KCr(SO4)2 (P-3) by r2SCAN+U → electrons per atom (filled shells, K 3p) 6.0, band centre from the valence band top (filled shells, K 3p) -11.26 eV, electrons per atom (filled shells, Cr 3d) 4.0, band centre from the valence band top (filled shells, Cr 3d) -2.30 eV, electrons per atom (filled shells, S 3p) 1.2, band centre from the valence band top (filled shells, S 3p) -6.70 eV
Hf2O(PO4)2 (Cmce) by DFT (r2SCAN) → electrons per atom (filled shells, Hf 5d) 1.7, band centre from the valence band top (filled shells, Hf 5d) -3.57 eV, electrons per atom (filled shells, P 3p) 1.0, band centre from the valence band top (filled shells, P 3p) -5.30 eV, electrons per atom (filled shells, O 2p) 5.0, band centre from the valence band top (filled shells, O 2p) -2.83 eV
HfZnAl4 (Cmmm) by DFT (r2SCAN) → electrons per atom (filled shells, Hf 5d) 3.7, band centre from the Fermi level (filled shells, Hf 5d) -2.46 eV, electrons per atom (filled shells, Zn 3d) 9.9, band centre from the Fermi level (filled shells, Zn 3d) -7.74 eV, electrons per atom (filled shells, Al 3p) 2.2, band centre from the Fermi level (filled shells, Al 3p) -4.24 eV
Ba2Zn3SnGe4 (P-4m2) by DFT (r2SCAN) → electrons per atom (filled shells, Sn 5p) 2.7, band centre from the Fermi level (filled shells, Sn 5p) -4.30 eV, electrons per atom (filled shells, Ge 4s) 1.7, band centre from the Fermi level (filled shells, Ge 4s) -8.41 eV, electrons per atom (filled shells, Ge 4p) 3.6, band centre from the Fermi level (filled shells, Ge 4p) -2.77 eV
potassium cerium neptunium selenide (K3Ce2NpSe6) (C2/m) by r2SCAN+rVV10 → electrons per atom (filled shells, K 3p) 6.0, band centre from the valence band top (filled shells, K 3p) -14.41 eV, electrons per atom (filled shells, Ce 5d) 1.7, electrons per atom (filled shells, Ce 4f) 1.2, band centre from the valence band top (filled shells, Ce 4f) -0.24 eV, electrons per atom (filled shells, Np 6d) 1.9
cerium protactinium molybdenum oxide (CePaMoO6) (P-31c) by r2SCAN+U → electrons per atom (filled shells, Pa 5f) 1.5, band centre from the valence band top (filled shells, Pa 5f) -2.90 eV, electrons per atom (filled shells, Mo 4d) 4.0, band centre from the valence band top (filled shells, Mo 4d) -2.74 eV, electrons per atom (filled shells, O 2p) 4.7, band centre from the valence band top (filled shells, O 2p) -3.38 eV
intermetallic Sr2PtCu3Sn4 (P-4m2) by DFT (r2SCAN) → electrons per atom (filled shells, Pt 5d) 9.2, band centre from the Fermi level (filled shells, Pt 5d) -3.36 eV, electrons per atom (filled shells, Cu 3d) 9.8, band centre from the Fermi level (filled shells, Cu 3d) -3.21 eV, electrons per atom (filled shells, Sn 5s) 1.6, band centre from the Fermi level (filled shells, Sn 5s) -7.49 eV
intermetallic AgZn2Al3 (Cmc21) by DFT (r2SCAN) → electrons per atom (filled shells, Ag 4d) 9.8, band centre from the Fermi level (filled shells, Ag 4d) -5.79 eV, electrons per atom (filled shells, Zn 3d) 9.9, band centre from the Fermi level (filled shells, Zn 3d) -8.18 eV, electrons per atom (filled shells, Al 3p) 2.5, band centre from the Fermi level (filled shells, Al 3p) -3.80 eV